At the r²SCAN+U level, 1T-Li2MnO2 shows a phonon cutoff frequency of 680 cm^-1, a mean phonon frequency of 376 cm^-1, a θ_D (from mean phonon frequency) of 721 K, a largest phonon band gap of 0 cm^-1, a zero-point vibrational energy of 69.9 meV/atom and a specific heat at constant volume at 298 K of 0.930 J/g·K.
According to PBEsol, Ba2AuSe (space group Cmcm) has a B_0 of 32 GPa.
According to r2SCAN, the (31-1) face of mercurous molybdate (Hg2MoO4) (space group No. 15) has a surface energy per unit area of 0.25 J m-2.
According to r²SCAN+U+rVV10, TlCuMnBr6 (space group P312) has a ΔH_f of -0.73 eV atom⁻¹.
According to HSE06, Sc2In4O9 (space group P-3c1) has a calculated minimum direct band gap of 4.14 eV.
According to r²SCAN+U, the manganese chromium vanadium oxide MnCrV4O12 (space group No. 1) has a n(O 2p) per atom summed over filled states of 4.8 and an O 2p-band center vs. VBM (occupied states) of -4.80 eV.
According to r²SCAN+DMFT at 600 K, paramagnetic, with an assumed rate for phonons, the copper vanadium oxide Cu2V6O15 (space group No. 2) has a DMFT-calculated specific electrical resistance at 600 K of 1300 uOhm cm.
At the HISS level, intermetallic PtRhNiAl3 (space group No. 99) shows a calculated band gap E_g of 0.00 eV.
According to B1WC, Al3B2As5 (space group No. 119) has a calculated band gap E_g of 1.38 eV.
According to r2SCAN, P on S's site next to Re on Mo's site in 2H-MoS2 (space group P63/mmc) has a lowest energy found relative to the nearest-neighbour configuration for defects 3.98 Å apart in charge state 0 of 0.27 eV, a lowest energy found relative to the nearest-neighbour configuration for defects 4.61 Å apart in charge state 0 of 0.49 eV and a lowest energy found relative to the nearest-neighbour configuration for defects 5.08 Å apart in charge state 0 of 0.29 eV.
According to r2SCAN, Y4AuGa3 (space group Pmm2) has a B_0 of 76 GPa.
According to PET-OMAD-S (machine-learned potential), Al5P2As2Sb (space group No. 119) has an atomic volume of 23.0 Å^3/atom.